Calculated properties

Crystal  Symmetry  Case  Theory  Remark  Result
monoclinic FeSr₂GeN  P2₁/m, #11  -  r2SCAN  -  average Bader volume of Sr 20.1 Å3; average Bader volume of Fe 17.9 Å3; average Bader volume of Ge 37.7 Å3; average Bader volume of N 19.4 Å3
Ba4SrAu2S4O4  Immm  -  PBEsol  -  average volume per atom 22 Å^3/atom
monolayer WSi₂N₄/Al (100)  -  -  r2SCAN+rVV10  -  work per unit area to rigidly separate the interface 0.292 J/m^2; interlayer distance 3.65 Å; contact work function 4.37 eV; ΔE_vac on adding the sheet -0.263 eV
orthorhombic Ce₂CsTe₆  Amm2, #38  -  r2SCAN+rVV10  -  occupied Te 5s band centre relative to E_F -10.66 eV; Te 5p electron count per atom (filled states) 4.3; occupied Te 5p band centre relative to E_F -2.16 eV
K3As2Br6Cl3  P-3m1  -  r2SCAN+rVV10 shifted to the HSE06 gap  -  calculated blueshift of the absorption onset from the bandgap 0.07 eV; direct absorption onset at α = 10 μm⁻¹ 3.02 eV; optical absorption coefficient for vertical transitions at a wavelength of 589 nm 0.00 per μm; limiting efficiency of a 0.5-micrometre-thick solar cell based on the direct absorption spectrum 8.8 %
tetragonal Pd₂LaGe₂  I4/mmm, #139  -  r2SCAN  -  absolute value of eQV_zz/h at the germanium nucleus 30.8 MHz; highest Ge NQR frequency 5.13 MHz
tetragonal PbMg₂SiSb₄  I4̄, #82  +1.6% biaxial strain in the (001) plane  r2SCAN  -  cell parameter a 6.595 Å; lattice constant c 12.37 Å; mass per unit volume 4.761 g/cm³; mean nearest-neighbor separation 2.698 Å; shortest Si nearest-neighbour distance 2.593 Å; longest Si–neighbour distance in the first coordination sphere 2.593 Å
hexagonal Cr₂CuO₄H  P6̄m2, #187  -  r2SCAN+U shifted to the HSE06 gap  -  ordinary refractive index at 589 nm 2.37; n_c(589 nm) 2.21
EuCa2Zn2  Cmmm  -  PBEsol  without LO-TO splitting  highest Γ-point phonon frequency 178 cm^-1
CeCuSe2  P21/c  -  r2SCAN  -  formation energy from the elements -1.5 eV atom⁻¹
tetragonal AuLaSb₂  I4/mmm, #139  -  r2SCAN+rVV10  -  unscreened plasma frequency 4.44 eV; RMS Fermi velocity 9.40 ×10⁵ m/s; electrical resistivity times electron MFP 26.1 ×10⁻¹⁶ Ω m²; lowest plasma frequency ω_p 1.42 eV; maximum Drude plasma frequency 5.34 eV; ρ × λ (best axis) 18.4 ×10⁻¹⁶ Ω m²
tetragonal RuMnZnO₆  P4₂nm, #102  -  r2SCAN+U  -  V_zz(Zn) -0.89 ×10²¹ V/m²; Zn-site field-gradient asymmetry parameter 0.53; absolute value of eQV_zz/h at the zinc nucleus 2.62 MHz; highest Zn NQR frequency 0.750 MHz; V_zz(Mn) 2.06 ×10²¹ V/m²; Mn-site field-gradient asymmetry parameter 0.67
Sr2ZnCd3Ge2Si2  C2  -  r2SCAN+SOC  doubtful: the cell and its end members may not have kept one structure  mixing energy relative to SrZn₂GeSi and SrCd₂GeSi in the I4mm structure 11.97 meV atom⁻¹
monoclinic In₂TlK₃Cl₆  C2/m, #12  -  r2SCAN+rVV10  -  effective mass of holes at 18° to the c-axis 10 m_e; b-axis hole effective mass 12 m_e; valence-band hole effective mass at an angle of 18° to the reciprocal axis a* 17 m_e
tetragonal SnSrBa₂O  P4/mmm, #123  -  LC-ωPBE  -  average volume per atom 31 Å^3/atom
orthorhombic C₂HCuN₄O₂  P2₁2₁2₁, #19  -  r2SCAN+rVV10 shifted to the HSE06 gap  -  n_∞ 2.13; high-frequency dielectric constant 4.55; refractive index at 589 nm 3.36; long-wavelength refractive-index anisotropy 0.286; birefringence Δn at 589 nm 0.862; direct absorption onset at α = 1 μm⁻¹ 2.01 eV
Sr2RhPdAl4  Amm2  -  r2SCAN  -  imaginary part of the interband dielectric function at 0.5 eV 62; imaginary part of the interband dielectric function at 0.75 eV 41; imaginary part of the interband dielectric function at 1 eV 27; imaginary part of the interband dielectric function at 1.25 eV 20; imaginary part of the interband dielectric function at 1.5 eV 13; imaginary part of the interband dielectric function at 2 eV 7.9
YRh2Al9  I41/amd  -  r2SCAN  -  Y 4d partial density of states at the Fermi level per eV per Y atom 0.56; Rh 4d partial density of states at the Fermi level per eV per Rh atom 0.24; Al 3p partial density of states at the Fermi level per eV per Al atom 0.21
tetragonal SnLaCa₂N  P4/mmm, #123  -  r2SCAN+rVV10  -  net magnetic moment μ 0.0 μ_B/atom
monoclinic Al₂PbI₂Br₆  C2/m, #12  -  r2SCAN+rVV10  -  bulk/shear modulus ratio 2.56; longitudinal sound velocity v_L 1.94 km/s; transverse acoustic velocity 0.98 km/s; v_m 1.10 km/s; Debye temperature T_D 99 K; minimal lattice thermal conductivity (k_min) 0.20 W m-1 K-1
GaAs0.5625P0.4375/Al0.25Ga0.75As on GaAs(001)  -  -  HSE06+SOC  -  conduction band discontinuity ΔE_c (positive if higher in Al₀.₂₅Ga₀.₇₅As) -0.072 eV; valence band discontinuity ΔE_v (positive if higher in GaAs₀.₅₆₂₅P₀.₄₃₇₅) 0.024 eV; calculated E_g(GaAs₀.₅₆₂₅P₀.₄₃₇₅) 1.672 eV; calculated E_g(Al₀.₂₅Ga₀.₇₅As) 1.623 eV
orthorhombic Al₂Ir₃Ru₂ZrHf₂LiSi(100) surface  Imm2, #44  -  r2SCAN  -  work function Φ 3.4 eV
HfN₀.₅C₀.₅  Fm3̄m, #225  random substitutional alloy  r2SCAN  -  interaction parameter Ω -0.592 eV per shared site; mass per unit volume 13.18 g/cm³; V/V_Vegard − 1 0.2 %
cubic GaAs (110)/hexagonal MoSe₂ (0001) junction  -  -  r2SCAN+rVV10  -  work of separation per unit area 0.26 J/m^2; d_min (film–substrate) 3.51 Å; interfacial dipole -0.04 eV
rhombohedral InAuS₂  R3̄m, #166  -  HSE06  -  high-frequency dielectric constant 6.40; refr. index 2.53; birefringence δ 0.352; below-bandgap Fresnel reflectance 0.188; clamped-ion polarisability 14.6 Å³ per formula unit
Nb10Mo  C2/m  at 8 GPa  GFN1-xTB (tight binding)  -  average volume per atom 18 Å^3/atom
CaNbO3  Pnma  -  r2SCAN+rVV10  -  highest Drude plasma frequency along any direction 4.24 eV
CaPdP2O6  R3  -  MACE-MPA-0 (machine-learned potential)  -  lowest optical-branch frequency at the BZ center (negative for an imaginary mode) 79.17 cm^-1
monoclinic AlScCdSe₂Te₂  C2, #5  -  PBE0-1/3  -  calculated electronic band gap 3.1 eV
rhombohedral Fe₈Ta₃Sc  R3m, #160  -  r2SCAN  -  D(E_F) 0.75 per eV per atom
tetragonal Al₄Fe₉La  I4/mcm, #140  -  r2SCAN  -  unscreened plasma frequency 3.10 eV; RMS Fermi velocity 2.96 ×10⁵ m/s; electrical resistivity times electron MFP 18.3 ×10⁻¹⁶ Ω m²; lowest plasma frequency ω_p 2.72 eV; maximum Drude plasma frequency 3.75 eV; ρ × λ (best axis) 12.3 ×10⁻¹⁶ Ω m²
tetragonal ScSbSe  P4/nmm, #129  -  r2SCAN  -  average interband contribution to Im(ε) in the 800–2500 nm range 8.0